First-principles data

formula	symmetry	case	theory	remark	result
amorphous Zn76Ga24 oxide	-	-	r2SCAN+rVV10	a learned potential made the glass; this method failed its lab check; its conductivities tend to be low	diffuson thermal conductivity (Allen-Feldman) at 300 K 0.773 W/m·K; thermal diffusivity (300 K) 0.290 mm²/s
In$_3$Au$_3$Ni$_3$Pd	P3m1, trigonal	biaxially strained by -1.6% in the (0001) plane	SOGGA11	-	volume per atom 17.8 Å³ per atom
Mg$_2$PO$_4$Cl	Pna2$_1$, orthorhombic	negative charge carriers (e⁻)	r2SCAN + SOC	-	S (300 K, doping 1e+18 cm⁻³) -385 μV K⁻¹; S (300 K, doping 1e+19 cm⁻³) -196 μV K⁻¹; S (300 K, doping 1e+20 cm⁻³) -60 μV K⁻¹
Fe$_2$BiSbO$_6$	Cmc2$_1$, orthorhombic	-	r2SCAN meta-GGA	-	density ρ 6.62 g/cm3; energy relative to competing phases 58 meV per atom; energy of cohesion 4.59 eV/atom